{"formula": "tetragonal Au2Ag", "sg": "I4/mmm, no. 139", "xc": "r2SCAN", "r2SCAN logarithmically averaged phonon energy ħω_log [meV]": 9.1, "λ × mean-squared phonon energy [meV²]": 23}
{"formula": "orthorhombic Sn6As2P3S", "sg": "Cmmm, no. 65", "xc": "r2SCAN", "r2SCAN logarithmically averaged phonon energy ħω_log [meV]": 13.4, "intrinsic London penetration depth calculated with r²SCAN [nm]": 41, "intrinsic coherence length ξ0 from r²SCAN [nm]": 116, "r2SCAN superconducting gap anisotropy on the Fermi surface [%]": 32, "λ⟨ω²⟩ (r2SCAN) [meV²]": 225}
{"formula": "Y3Al2Si4", "sg": "P-6m2", "xc": "r2SCAN", "r2SCAN logarithmically averaged phonon energy ħω_log [meV]": 17.9, "intrinsic London penetration depth calculated with r²SCAN [nm]": 62, "intrinsic coherence length ξ0 from r²SCAN [nm]": 123, "r2SCAN superconducting gap anisotropy on the Fermi surface [%]": 51, "λ⟨ω²⟩ (r2SCAN) [meV²]": 408}
{"formula": "hexagonal AlRe3Th2", "sg": "P6_3/mmc, no. 194", "xc": "r2SCAN", "r2SCAN logarithmically averaged phonon energy ħω_log [meV]": 10.6, "intrinsic London penetration depth calculated with r²SCAN [nm]": 81, "ξ_clean [nm]": 101, "r2SCAN superconducting gap anisotropy on the Fermi surface [%]": 31, "λ⟨ω²⟩ (r2SCAN) [meV²]": 122}
{"formula": "rhombohedral AgLiB2", "sg": "R3m, no. 160", "xc": "r2SCAN", "r2SCAN logarithmically averaged phonon energy ħω_log [meV]": 43.1, "intrinsic London penetration depth calculated with r²SCAN [nm]": 49, "intrinsic coherence length ξ0 from r²SCAN [nm]": 27, "r2SCAN superconducting gap anisotropy on the Fermi surface [%]": 182, "λ⟨ω²⟩ (r2SCAN) [meV²]": 2823}
{"formula": "A15 triniobium tin", "sg": "Pm-3n, no. 223", "xc": "r2SCAN", "r2SCAN logarithmically averaged phonon energy ħω_log [meV]": 13.2, "intrinsic London penetration depth calculated with r²SCAN [nm]": 105, "intrinsic coherence length ξ0 from r²SCAN [nm]": 1, "r2SCAN superconducting gap anisotropy on the Fermi surface [%]": 28, "λ⟨ω²⟩ (r2SCAN) [meV²]": 753}